1. Sr-terminated SrSnO3(010)/Cu(111) interface: r²SCAN+rVV10 interfacial spacing d 2.42 Å
2. CsKNaAs (space group P-3m1): r²SCAN+rVV10 electron effective mass m* 0.19 m₀
3. VNiRhIr (space group Pmmm): r²SCAN mean ε2 over 800–2500 nm (interband only, no Drude term) 63
4. BaSr2Eu2Cl10 (space group I4/mmm): r²SCAN+rVV10 electron effective mass m* 1.20 m₀
5. Pd(110)/single-layer WSSe (Se side down): r²SCAN+rVV10 with HSE06 band edges (remark: this method failed a lab check: a barrier's change between two contacts, against spectra) n-type SBH 1.234 eV, p-type SBH 0.696 eV
6. KSbF6 (space group R-3): GGA-PBEsol lowest optical phonon frequency at Γ (imaginary shown as negative) 55.76 cm^-1, average ε∞ 2.054, direction-averaged n(0) 1.433, Δn (ne − no) 0.013
7. GeWSSe3 (space group Pm): MS-B86bl (remark: doubtful: it includes the strain energy of another functional's geometry) enthalpy of formation -0.17 eV per atom
8. Na5Ti2S6 (space group C2/c): r²SCAN atomic volume 24.2 Å^3/atom
9. NiIr2 (space group C2/m): r²SCAN atomic volume 13.2 Å^3/atom
10. K2Ba2O3 (space group C2/m): r²SCAN+rVV10 theoretical direct band gap 1.60 eV
11. La4PNTe2 (space group P2/m): r²SCAN+rVV10 (remark: metallic, and in good metals electrons carry most of the heat) Pugh ratio (K/G) 1.87, P-wave velocity VP 4.50 km s⁻¹, shear-wave speed cs 2.51 km s⁻¹, Debye sound velocity vD 2.80 km s⁻¹, Debye temperature (ΘD) 275 K, theoretical minimum κL 0.58 W/(m K)
12. cubic LaS(100) deposited on rhombohedral PtCoO2(01-12), coincidence cell 2: r²SCAN+rVV10 ideal work of separation (W_sep) 2.60 J/m², shortest film–substrate distance 2.37 Å, junction contact potential -3.05 eV
13. RbSmO2 (space group R-3m), nitrogen on the oxygen site: r²SCAN with HSE06 band edges unpaired electron count at charge +2 1, unpaired electron count at charge +1 2, unpaired electron count at charge 0 1, unpaired electron count at charge -1 0.00
14. In3PAsSb (space group Pm), +2% biaxial strain in the (001) plane, other dimensions held: r²SCAN theoretical energy gap 0.00 eV
15. Ag14ZnSi (space group Amm2): r²SCAN plasma energy ħω_p 5.97 eV, r.m.s. Fermi speed 8.77 ×10⁵ m/s, ρ0 × λ 13.4 ×10⁻¹⁶ Ω m², smallest intraband plasma frequency 5.62 eV, maximum plasma energy ħω_p 6.16 eV, ρλ along the most favorable axis 12.3 ×10⁻¹⁶ Ω m²
16. hexagonal BaAl2O4 (space group P63), interstitial H: HSE (1+/1-) defect level above the top of the valence band 3.83 eV, (1+/1-) defect level below the bottom of the conduction band 1.97 eV
17. Y4BiSb2As (space group P2/m): r²SCAN+rVV10 plasma energy ħω_p 1.90 eV, r.m.s. Fermi speed 6.06 ×10⁵ m/s, ρ0 × λ 85.3 ×10⁻¹⁶ Ω m², smallest intraband plasma frequency 1.78 eV, maximum plasma energy ħω_p 2.10 eV, ρλ along the most favorable axis 71.7 ×10⁻¹⁶ Ω m²
18. MgZnSe2 (space group P3m1), at 300 K: r²SCAN+rVV10 grain-interior phonon thermal conductivity parallel to a at 100 nm grain size 8.0 W/(m K), b-axis lattice thermal conductivity of a single 100 nm grain 8.0 W/(m K), c-axis lattice thermal conductivity of a single 100 nm grain 6.0 W/(m K)
19. Na2CoTe2F (space group P-3m1): r²SCAN partial DOS of Co 3d states at EF per eV and Co atom 0.34, partial DOS of Te 5s states at EF per eV and Te atom 0.010, partial DOS of Te 5p states at EF per eV and Te atom 0.22, partial DOS of F 2p states at EF per eV and F atom 0.001
20. B4C (space group Cm): rev-vdW-DF2 (remark: in the model cell's axes, which needn't be the real crystal's) c11 497 GPa, c12 101 GPa, c13 95.0 GPa, c33 550 GPa, c44 202 GPa, c66 184 GPa
21. Na2Cu4S3 (space group C2/m), holes: r²SCAN with spin–orbit coupling (remark: The undoped crystal's own electrons and holes change the coefficient by 10 μV/K or more up to 10¹⁹ per cm³ at 300 K, up to 10²⁰ at 600 K and up to 10²⁰ at 900 K, and the second set's often at heavier doping and lower temperature too. Those values hang on the gap, and on giving electrons and holes the same relaxation time. r2SCAN usually makes a gap too narrow. HSE06 gives these bands a gap of 0.78 eV) (S²σ/τ)_max at T = 300 K 8.9 ×10¹⁰ W/(m K² s), (S²σ/τ)_max at T = 600 K 19 ×10¹⁰ W/(m K² s), (S²σ/τ)_max at T = 900 K 26 ×10¹⁰ W/(m K² s)
22. Ca5MnO6 (space group C2/m): r²SCAN+U band gap pressure coefficient -31.4 meV/GPa, theoretical volumetric deformation potential of the energy gap 3.84 eV, theoretical volume deformation potential of the minimum direct band gap 3.86 eV, logarithmic volume derivative of the magnetic moment 0.06, bulk modulus (K) 122 GPa
23. K2Tl3NpO6 (space group C2/m): r²SCAN electric field gradient (EFG) Vzz at potassium nuclei 2.35 ×10²¹ V/m², EFG asymmetry parameter η at the K site 0.73, K quadrupolar coupling constant CQ (absolute value) 3.43 MHz, highest K NQR frequency 1.86 MHz, electric field gradient (EFG) Vzz at neptunium nuclei -33.3 ×10²¹ V/m², EFG asymmetry parameter η at the Np site 0.10
24. Mn3V(PO4)6 (space group R3): r²SCAN+U volumetric mass density 3.19 g/cm3